Calculated properties

At the r²SCAN+D3(BJ) level, W3MoS5Se3 (space group P3m1) shows a lowest Γ-point phonon frequency excluding acoustic modes (imaginary reported as negative) of 16.67 cm⁻¹. According to r²SCAN+D3(BJ), HgAlSBr (space group P3m1) has a lowest Γ-point phonon frequency excluding acoustic modes (imaginary reported as negative) of 21.37 cm⁻¹. At the SevenNet-0 (machine-learned potential) level, the V-Ni-Bi compound VNi6Bi (space group P4/mmm) (-2% (001) biaxial strain) shows a lowest Γ-point phonon frequency excluding acoustic modes (imaginary reported as negative) of 44.64 cm⁻¹. According to DFT-r2SCAN, B2 MnPd (space group Pm-3m) (shear strain of +5.4% between the [110] and [001] directions) (remark: not the ground state) has a lowest Γ-point phonon frequency excluding acoustic modes (imaginary reported as negative) of 182.7 cm⁻¹. According to DFT-PBEsol, lithium orthoniobate (Li3NbO4) (space group I4/mmm) (pressure: 3 GPa) has a lowest Γ-point phonon frequency excluding acoustic modes (imaginary reported as negative) of -71.11 cm⁻¹. At the DFT (LDA) level, the calcium yttrium indium nitride CaY2InN (space group P4/mmm) shows a lowest Γ-point phonon frequency excluding acoustic modes (imaginary reported as negative) of 90.50 cm⁻¹. According to DFT-r2SCAN, the tin carbide Sn7C (space group Pmm2) (uniaxial strain ∥ [001]: +1.5%, transverse dimensions constant) has a lowest Γ-point phonon frequency excluding acoustic modes (imaginary reported as negative) of 38.53 cm⁻¹. According to DFT-r2SCAN, K2ThCu2S4 (space group C2/m) (+1% biaxial strain in the (100) plane) has a lowest Γ-point phonon frequency excluding acoustic modes (imaginary reported as negative) of 69.17 cm⁻¹, an average high-frequency dielectric constant of 5.280 and a n_∞ (orientational average) of 2.298. According to DFT-PBEsol, cuprous aluminate (CuAlO2) (space group I-42d) has a lowest Γ-point phonon frequency excluding acoustic modes (imaginary reported as negative) of -88.53 cm⁻¹. According to DFT-PBEsol, hexagonal InGaO3 (space group P63/mmc) (+0.75% shear strain between [0001] and [11-20]) has a lowest Γ-point phonon frequency excluding acoustic modes (imaginary reported as negative) of 82.78 cm⁻¹, an average high-frequency dielectric constant of 4.606 and a n_∞ (orientational average) of 2.146. According to HSEsol, the strontium niobium oxide Sr2NbO4 (space group I4/mmm) has a lowest Γ-point phonon frequency excluding acoustic modes (imaginary reported as negative) of 93.73 cm⁻¹. According to DFT-r2SCAN, Pb3Si4Ge7 (space group R3m) (remark: metallic, and in good metals electrons carry most of the heat; the lattice part leaves out scattering by electrons, so may be too high) has a lowest Γ-point phonon frequency excluding acoustic modes (imaginary reported as negative) of 23.73 cm⁻¹, a mean phonon thermal conductivity κ_ph at a temperature of 300 K of 8.157 W/m-K, a κ_lat ⊥ c at 300 K of 10.67 W/m-K and an orientation-averaged phonon thermal conductivity at 300 K for isotopically pure material of 8.884 W/m-K. According to DFT-PBEsol, HfPdCu4 (space group F-43m) has a lowest Γ-point phonon frequency excluding acoustic modes (imaginary reported as negative) of 109.5 cm⁻¹. At the DFT-r2SCAN level, Ge3Si6C (space group Cm) (uniaxial strain ∥ [001]: +3%, transverse dimensions constant) shows a lowest Γ-point phonon frequency excluding acoustic modes (imaginary reported as negative) of 106.0 cm⁻¹. According to DFT-r2SCAN, In7Pb2 (space group P-31m) has a lowest Γ-point phonon frequency excluding acoustic modes (imaginary reported as negative) of 22.42 cm⁻¹. At the r²SCAN+D3(BJ) level, gallium telluride (GaTe) (space group R-3m) (uniaxially strained by -1.5% along [11-20]) shows a lowest Γ-point phonon frequency excluding acoustic modes (imaginary reported as negative) of 48.39 cm⁻¹. According to DFT-PBEsol, Al2Se5 (space group I4/m) (+1% biaxial strain in the (001) plane, other dimensions held) has a lowest Γ-point phonon frequency excluding acoustic modes (imaginary reported as negative) of 98.76 cm⁻¹, an average high-frequency dielectric constant of 9.916, a n_∞ (orientational average) of 3.149 and a linear birefringence (e-ray index minus o-ray index) of -0.776. According to DFT-PBEsol, the lead zinc sulfide Pb2ZnS3 (space group Immm) has a lowest Γ-point phonon frequency excluding acoustic modes (imaginary reported as negative) of -126.6 cm⁻¹. According to DFT-PBEsol, Mg5ZnS2Te4 (space group P3m1) (+1.2% biaxial strain in the (0001) plane) has a lowest Γ-point phonon frequency excluding acoustic modes (imaginary reported as negative) of 22.88 cm⁻¹. According to PET-OMat-S (machine-learned potential), SrFeCoSi2 (space group I-4m2) (+2.25% biaxial strain in the (001) plane, other dimensions held) has a lowest Γ-point phonon frequency excluding acoustic modes (imaginary reported as negative) of 133.9 cm⁻¹. According to DFT-HSE06, the W-Rh-Ag compound W2RhAg (space group I4/mmm) has a lowest Γ-point phonon frequency excluding acoustic modes (imaginary reported as negative) of 94.09 cm⁻¹. At the MACE-MPA-0 (machine-learned potential) level, sphalerite-type cadmium telluride (uniaxially strained by +1.6% along [110]) shows a lowest Γ-point phonon frequency excluding acoustic modes (imaginary reported as negative) of 121.0 cm⁻¹. According to PET-OMat-S (machine-learned potential), Rh4NiIrAl6 (space group I4/mmm) has a lowest Γ-point phonon frequency excluding acoustic modes (imaginary reported as negative) of 100.9 cm⁻¹. At the DFT-PBEsol level, the Mo-Ru-Ag compound MoRu2Ag (space group P4/mmm) shows a lowest Γ-point phonon frequency excluding acoustic modes (imaginary reported as negative) of 104.7 cm⁻¹.